Simulation summary

tetragonal Os4Ho5Ge10 (P4/mbm) by r²SCAN → single-crystal elastic constant C11 226 GPa, single-crystal elastic constant C12 79.0 GPa, single-crystal elastic constant C13 86.4 GPa, single-crystal elastic constant C33 204 GPa, single-crystal elastic constant C44 38.5 GPa, single-crystal elastic constant C66 61.5 GPa
cubic Co2MnAs (Fm-3m) by r²SCAN → single-crystal elastic constant C11 280 GPa, single-crystal elastic constant C12 155 GPa, single-crystal elastic constant C44 95.3 GPa
orthorhombic Fe4ZrHf2Si4 (Immm) by r²SCAN → single-crystal elastic constant C11 248 GPa, single-crystal elastic constant C12 124 GPa, single-crystal elastic constant C13 99.8 GPa, single-crystal elastic constant C22 254 GPa, single-crystal elastic constant C23 63.1 GPa, single-crystal elastic constant C33 312 GPa
K2Nb3Cl9 (C2/m) by r2SCAN+rVV10 → single-crystal elastic constant C11 32.4 GPa, single-crystal elastic constant C12 24.5 GPa, single-crystal elastic constant C13 9.8 GPa, single-crystal elastic constant C22 28.6 GPa, single-crystal elastic constant C23 5.6 GPa, single-crystal elastic constant C33 38.4 GPa
orthorhombic FeY2B10 (Pbam) by r²SCAN → single-crystal elastic constant C11 356 GPa, single-crystal elastic constant C12 157 GPa, single-crystal elastic constant C13 41.4 GPa, single-crystal elastic constant C22 371 GPa, single-crystal elastic constant C23 41.6 GPa, single-crystal elastic constant C33 482 GPa
rhombohedral SnAu3Sc4 (R-3m) by r²SCAN → single-crystal elastic constant C11 161 GPa, single-crystal elastic constant C12 79.8 GPa, single-crystal elastic constant C13 67.4 GPa, single-crystal elastic constant C33 89.4 GPa, single-crystal elastic constant C44 24.1 GPa, single-crystal elastic constant C14 -16.4 GPa
orthorhombic BaZnO2 (barium zinc oxide) (Cmcm) by r²SCAN → single-crystal elastic constant C44 36.1 GPa, single-crystal elastic constant C55 44.1 GPa, single-crystal elastic constant C66 49.5 GPa
monoclinic YGeF7 (P21/c) by r²SCAN → single-crystal elastic constant C44 66.2 GPa, single-crystal elastic constant C55 54.5 GPa, single-crystal elastic constant C66 49.2 GPa, single-crystal elastic constant C15 19.3 GPa, single-crystal elastic constant C25 -19.7 GPa, single-crystal elastic constant C35 2.8 GPa